First-principles data

## USi in Pnma
r²SCAN results
total spin moment: 0.00 μB/formula unit

## Ni5Mg in P-62m
WC results
remark: another spin order may be lower
net moment: 1.93 μB/formula unit

## Fe2Co4GePb in P4/mmm
PW91 results
remark: another spin order may be lower
total spin moment per formula unit: 9.33 μB

## CuNi15Co4 in P4/mmm
r²SCAN results
total spin moment per formula unit: 18.27 μB

## TaTi2GaScSbO12 in Cm
r²SCAN results
total magnetic moment: 0.00 μB per formula unit

## Heusler Ru2MnSb
GGA-PBEsol results
remark: other calculations of this phase find no net moment
total magnetic moment: 4.02 μB/formula unit

## Rb3CrNb4P8O32 in P1
HSE06 results
remark: the magnetic order is undecided
total magnetization per formula unit: 5.00 μ_B

## Fe3CuLa4O12 in P-1
PBE+U results
total spin moment per formula unit: 3.0 μB

## Li2ZrN2 in P-3m1
r²SCAN+rVV10 results
magnetic moment per formula unit: 0.00 μB

## Cu2Br3Cl in Pm
rVV10+SOC results
remark: another spin order may be lower
magnetic moment per formula unit: 0.70 μB

## Ca2CoTaO6 in P21/m
r²SCAN results
total spin moment per formula unit: 0.00 μB

## ZnK3H5 in I4/mcm
r²SCAN results
net moment per formula unit: 0.00 μB

## ZnHgSeS in R3m
r²SCAN+rVV10 results
total magnetic moment per formula unit: 0.00 μB

## CdGeTeO6 in P312
HSE06 results
total spin moment: 0.00 μB per formula unit

## RuZrSn2O6 in R3m
LDA results
remark: another spin order may be lower
total spin moment: 1.99 μB/formula unit

## Zn3Rh2Ba in Cmcm
r²SCAN results
magnetic moment: 0.00 μB per formula unit